Fe1 Ni1 [P-6m2, #187]
functional: GGA-PBEsol
total spin moment: 3.07 μB/formula unit

K4 O4 Ru1 [I4/m, #87]
functional: r²SCAN
total spin moment: 4.00 μB/formula unit

CuAl2-type FeGe2
functional: LAK
remark: other calculations of this phase find no net moment
total spin moment: 2.08 μB/formula unit

Nb2 Pt1 V1 [P42/mmc, #131]
functional: MS1
remark: other calculations of this phase find no net moment
total spin moment: 0.81 μB/formula unit